Computed values

Ga2PAs (Pmc21) / GGA-PBEsol / conventional cell volume 170.5 Å³ / number of formula units Z 2
HoCuSnCl6 (R3, #146) / GGA-PBEsol / conventional cell volume (hexagonal axes) 726.3 Å³ / number of atoms in the cell 27 / volume per atom 26.90 Å³
K2PdO2 (Immm, #71) / GGA-PBEsol / conventional cell volume (Z = 2) 158.8 Å³
NiSi2 (Fm-3m, #225) / GGA-PBEsol / conventional cell volume (12 atoms) 156.5 Å³
Ca2DyTaO6 (Pc) / r²SCAN / conventional cell volume 260.0 Å³ / number of atoms in the cell 20
W4SnS10 (Cm) / PET-OMat-S+D3(BJ) (machine-learned potential) / conventional cell volume (Z = 2) 558.5 Å³
SrCaRu2O6 (Amm2, #38) / GGA-PBEsol / conventional cell volume (20 atoms) 228.1 Å³
LuNiAl2 (Cmcm, #63) / r²SCAN / conventional cell volume (16 atoms) 267.8 Å³
CsSbS2 (P2_1/c, #14) / SCAN / conventional cell volume (16 atoms) 532.3 Å³
BaSrSO (I-4m2, #119) / LDA / conventional cell volume 378.5 Å³ / number of formula units Z 4
ScLuO3 (P3m1) / GGA-PBE / conventional cell volume (5 atoms) 60.09 Å³ / volume per atom 12.02 Å³
KAg2AsSe4 (I-42m, #121) / r2SCAN+rVV10 / conventional cell volume 420.5 Å³ / number of formula units Z 2